Calculated properties

Compound  Symmetry  Case  Method  Remark  Result
SrLaMgRuO₆  Pc  -  r2SCAN meta-GGA  -  G-modulus 78.6 GPa; modulus of elasticity 201 GPa; Poisson ratio (ν) 0.28; theoretical density 6.07 g/cm^3; bulk modulus of elasticity 148 GPa; Ranganathan–Ostoja-Starzewski anisotropy index 0.06
cobalt aluminide on a CdZnTe₂ (110) substrate  -  -  r2SCAN with HSE06 band edges  this method failed a lab check: a barrier's change between two contacts on one III–V crystal; this method failed a lab check: a barrier's change between two nitrides or other such compounds on Si or Ge  ΦBn 0.61 eV; ΦBp 0.87 eV
hexagonal La₂O₃  -  Hf on the La site next to an O vacancy defect (Hf_La–Vac_O)  HSE06 hybrid DFT  a level of Hf_La(0) may be missing  complex binding energy for neutral pair from neutral constituents (> 0 is attractive) 0.03 eV
CuTiPSe₅  P1̄  Ti vacancy defect (Vac_Ti), 2i Wyckoff site with reduced coordinates (0.23, 0.5, 0.5)  r2SCAN+rVV10 with HSE06 band edges  further charges may be stable  (+/0) donor level above the valence band 0.26 eV; (+/0) donor level below the conduction band 0.67 eV; (0/2-) transition level above the valence band 0.58 eV; (0/2-) transition level below the conduction band 0.35 eV; (2-/3-) triple acceptor level above the valence band 0.93 eV; (2-/3-) triple acceptor level below the conduction band 0.00 eV
TaPt₂Se₅Te  Cm  -  HISS  -  DOS near EF (about ±0.4 eV) 0.154 states/eV per atom
PbSn7O16  Fmmm  wavelength: 355, thickness: 2000, diameter: 50, bias: 3, gap: HSE06, bands: semilocal  AMSET (on r2SCAN's bands)  -  electron drift mobility in the photodiode 292.9 cm²/(V s); μh (photodiode) 14.1 cm²/(V s)
Mg₂TiZn₃  P4/mmm  -  r2SCAN meta-GGA  -  V/N 16.5 A^3/atom
Cu₂InAlTe₄  I4̄2m  (1 0 0) face, 6.1 Å thick layer  HISS  -  theoretical band gap 1.88 eV
Fr₂NaDyBr₆  Fm3̄m  -  r2SCAN+rVV10  -  E_f -2.09 eV atom⁻¹
Ba₄InO₂  Ima2  -  r2SCAN+rVV10  -  stiffness coefficient c11 51.4 GPa; stiffness coefficient c12 16.6 GPa; stiffness coefficient c13 9.3 GPa; stiffness coefficient c22 56.5 GPa; stiffness coefficient c23 24.3 GPa; stiffness coefficient c33 41.2 GPa
GaB₂N₂P  I4̄m2  at p = 9 GPa  DFT (PBEsol)  -  lowest optical phonon frequency at Γ (imaginary shown as negative) 223.4 1/cm; Tr(κL)/3 at room temperature 84.72 W/m·K; lattice thermal conductivity perpendicular to the c axis at room temperature 98.67 W/m·K; average lattice thermal conductivity of the isotopically pure crystal at room temperature 91.66 W/m·K
CdHgZn₂S₄  P4̄2m  +5.4% [110]/[001] shear strain  PET-OMAD-S (machine-learned potential)  -  E_strain 6.781 meV atom⁻¹; shearing stress (τ) 1.817 GPa